{"compound": "rhombohedral perovskite LAO", "method": "PET-MAD-S 1.6 (machine-learned potential)", "unit-cell volume (hexagonal axes, Z = 6) [Å³]": 324.0}
{"compound": "cubic SbTl₃", "space_group": "Pm3̄m", "method": "r2SCAN meta-GGA", "cell volume [Å³]": 121.3, "number of formula units Z": 1}
{"compound": "orthorhombic SrH₂F₄", "space_group": "Fddd", "method": "r2SCAN meta-GGA", "conventional cell volume (Z = 8) [Å³]": 686.8}
{"compound": "Cr2MnB3", "space_group": "Cmcm", "method": "DFT (PBE)", "volume of the unit cell (Z = 4) [Å³]": 199.9}
{"compound": "monoclinic PdCo₂P₂O₈", "space_group": "P2₁/c", "method": "PBE+U", "unit-cell volume (Z = 2) [Å³]": 312.0}
{"compound": "monoclinic InSe", "space_group": "C2/m", "method": "SevenNet-0+D3(BJ) (machine-learned potential)", "volume of the conventional unit cell (8 atoms) [Å³]": 204.0}
{"compound": "HgTe", "space_group": "P42/mnm", "method": "PET-OMat-S+D3(BJ) (machine-learned potential)", "volume of the unit cell (Z = 4) [Å³]": 298.2}
{"compound": "Ba5SrO2Se4", "space_group": "C2/m", "method": "r2SCAN meta-GGA", "unit cell volume (24 atoms) [Å³]": 735.0}
{"compound": "rhombohedral Hf₂TaNbV₈", "space_group": "R3m", "method": "PET-MAD-S 1.6 (machine-learned potential)", "cell volume (hexagonal axes) [Å³]": 565.2, "number of formula units Z": 3}
{"compound": "rhombohedral PtGa₂SnO₆", "space_group": "R3", "method": "HSE06 hybrid DFT", "volume of the conventional unit cell (hexagonal axes, 30 atoms) [Å³]": 335.3, "volume per atom [Å³]": 11.18}
{"compound": "Ti2CN4", "space_group": "P-3m1", "method": "r2SCAN meta-GGA", "cell volume (Z = 1) [Å³]": 73.38, "volume per atom [Å³]": 10.48}
{"compound": "monoclinic Pb₄Te₂SeS", "space_group": "P2/m", "method": "r2SCAN+rVV10", "cell volume [Å³]": 245.6, "number of atoms in the cell": 8, "volume per atom [Å³]": 30.70}
{"compound": "Hf2TiO6", "space_group": "Pbcn", "method": "r2SCAN meta-GGA", "unit-cell volume [Å³]": 411.8, "number of formula units Z": 4}
{"compound": "tetragonal Ga₂InN₃", "space_group": "I4̄m2", "method": "DFT (PBEsol)", "cell volume (12 atoms) [Å³]": 151.9, "volume per atom [Å³]": 12.66}
{"compound": "AlB2-type tantalum diboride", "method": "HSE06 hybrid DFT", "volume of the unit cell (3 atoms) [Å³]": 27.20, "volume per atom [Å³]": 9.067}
{"compound": "tetragonal Ce₂PuO₄Te", "space_group": "P4/mmm", "method": "r2SCAN+U", "conventional cell volume (Z = 1) [Å³]": 145.8, "volume per atom [Å³]": 18.23}
{"compound": "Hf2Zr4PtAu3Ni2Al6", "space_group": "Cm", "method": "DFT (PBEsol)", "unit cell volume (Z = 2) [Å³]": 616.2}
{"compound": "rhombohedral MgCd₂ZnS₄", "space_group": "R3m", "method": "r2SCAN meta-GGA", "unit cell volume (hexagonal axes) [Å³]": 556.9, "number of formula units Z": 3}
{"compound": "MnRhIr2Si2", "space_group": "Pm", "method": "r2SCAN meta-GGA", "unit cell volume [Å³]": 166.1, "number of atoms in the cell": 12}
{"compound": "tetragonal InAl₄PSb₄", "space_group": "I4̄", "method": "HSE06 hybrid DFT", "conventional cell volume [Å³]": 563.5, "number of formula units Z": 2}
{"compound": "rhombohedral Sb₄MnSe₈", "space_group": "R3̄m", "method": "r2SCAN meta-GGA", "volume of the unit cell (hexagonal axes, Z = 3) [Å³]": 1027, "volume per atom [Å³]": 26.34}
{"compound": "tetragonal CsKMg₂As₂", "space_group": "P4mm", "method": "r2SCAN+SOC", "unit cell volume [Å³]": 177.2, "number of atoms in the cell": 6}
{"compound": "HfAu2", "space_group": "I4/mmm", "method": "r2SCAN meta-GGA", "unit-cell volume [Å³]": 110.0, "number of formula units Z": 2, "volume per atom [Å³]": 18.33}
{"compound": "rhombohedral Li₅Ta₅W₃O₂₄", "space_group": "R3", "method": "r2SCAN meta-GGA", "volume of the unit cell (hexagonal axes) [Å³]": 1252, "number of formula units Z": 3}